Al2WO6 (P-31m); r²SCAN, harmonic; ratio of the lowest phonon gap's upper edge to its lower (1 if there is no gap) by r2SCAN 1.01; zero-point energy by r2SCAN 85.5 meV per atom; vibrational entropy at 298 K by r2SCAN 112.5 J/(mol K)
TiVS2Te2 (P-6m2), on the lattice of TiMoS2Te2; PBEsol+DMFT; electronic heat capacity coefficient γ 25.644 mJ/(mol K²)
monoclinic La₂Rh₂Zn (C2/c); PBEsol+DMFT; electronic heat capacity coefficient γ 6.150 mJ/(mol K²)
monoclinic CoMn₅O₁₂ (C2/m); r²SCAN+U+rVV10; vibrational entropy (50 K) 11 J/(mol K); vibrational entropy (100 K) 40 J/(mol K); vibrational entropy (200 K) 133 J/(mol K); vibrational entropy (298 K) 236 J/(mol K); vibrational entropy (600 K) 490 J/(mol K); vibrational entropy (1000 K) 704 J/(mol K)
tetragonal In₂SnS (I-42d); PET-OMAD-S (machine-learned potential); lowest optical phonon at the zone centre (negative if imaginary) 37.67 cm⁻¹; mean linear thermal expansion coefficient at 300 K 4.545 10⁻⁶/K; mean Grüneisen parameter at 300 K 0.445; heat capacity at constant pressure at 300 K 95.80 J/(mol K); entropy at 298.15 K 171.20 J/(mol K)
fcc lanthanum (La) (Fm-3m); DFT (PBEsol); mean linear thermal expansion coefficient at 300 K 2.098 10⁻⁶/K; mean Grüneisen parameter at 300 K 0.134; heat capacity at constant pressure at 300 K 25.96 J/(mol K); entropy at 298.15 K 58.96 J/(mol K) [measured: La (P63/mmc): Grüneisen parameter 0.7; La (dhcp, P63/mmc): heat capacity 6.25 cal/(mol K); La (hexagonal, P63/mmc): standard entropy 56.9 J/(mol K) (298 K); La (α, P63/mmc): linear thermal expansion coefficient 4.9 10⁻⁶/K (298 K)]
monoclinic barium iodate (Ba(IO3)2) (C2/c); DFT (r2SCAN); isochoric heat capacity (50 K) 55.8 J/(mol K); isochoric heat capacity (100 K) 103.5 J/(mol K); isochoric heat capacity (200 K) 151.2 J/(mol K); isochoric heat capacity (298 K) 177.3 J/(mol K); isochoric heat capacity (600 K) 207.9 J/(mol K); isochoric heat capacity (1000 K) 217.8 J/(mol K) [measured: heat capacity 187.4 J/(mol K) (298 K)]
monoclinic AlBP₂ (Cm); DFT (PBEsol); mean linear thermal expansion coefficient at 300 K 2.684 10⁻⁶/K; mean Grüneisen parameter at 300 K 0.456; heat capacity at constant pressure at 300 K 74.16 J/(mol K); entropy at 298.15 K 66.64 J/(mol K)
cubic ZrNiPtIn (F-43m); DFT (r2SCAN); energy above hull 69 meV/atom; cohesive energy 5.28 eV/atom; states at Fermi level 0.67 per eV per atom; unenhanced Sommerfeld coefficient 6.32 mJ/(mol K²); density 11.32 g/cm³; formation energy with spin-orbit coupling -0.667 eV/atom
orthorhombic La₂Au₅Zn₃ (Ibam); DFT (r2SCAN); energy above hull 33 meV/atom; cohesive energy 3.57 eV/atom; states at Fermi level 0.49 per eV per atom; unenhanced Sommerfeld coefficient 11.5 mJ/(mol K²); density 11.6 g/cm³; formation energy with spin-orbit coupling -0.646 eV/atom
tetragonal Rh₂Cu₃ (I4/mmm); PBEsol+DMFT; electronic heat capacity coefficient γ 28.865 mJ/(mol K²)
tetragonal Ca₃MgS₄ (P4/mmm); DFT (r2SCAN); isochoric heat capacity (50 K) 37.6 J/(mol K); isochoric heat capacity (100 K) 107.2 J/(mol K); isochoric heat capacity (200 K) 166.4 J/(mol K); isochoric heat capacity (298 K) 183.2 J/(mol K); isochoric heat capacity (600 K) 195.2 J/(mol K); isochoric heat capacity (1000 K) 198.4 J/(mol K)
Mg4ZnS5 (R3m); r²SCAN, harmonic, at constant volume; harmonic heat capacity at 298 K by r2SCAN 219 J/(mol K)
Ti4TaPd3 (Pmmm); DFT (r2SCAN); energy above hull 55 meV/atom; cohesive energy 5.27 eV/atom; states at Fermi level 0.93 per eV per atom; unenhanced Sommerfeld coefficient 17.52 mJ/(mol K²); density 8.96 g/cm³; formation energy with spin-orbit coupling -0.395 eV/atom
monoclinic V₂Ir₃Pt₃ (Pm); DFT (r2SCAN); energy above hull 71 meV/atom; cohesive energy 6.44 eV/atom; states at Fermi level 0.69 per eV per atom; unenhanced Sommerfeld coefficient 13.04 mJ/(mol K²); density 18.49 g/cm³; formation energy with spin-orbit coupling -0.462 eV/atom
cubic RuIrGa₂ (Fm-3m); DFT (PBEsol); lowest optical phonon at the zone centre (negative if imaginary) 142.4 cm⁻¹; mean linear thermal expansion coefficient at 300 K 9.389 10⁻⁶/K; mean Grüneisen parameter at 300 K 2.316; heat capacity at constant pressure at 300 K 97.00 J/(mol K); entropy at 298.15 K 132.20 J/(mol K)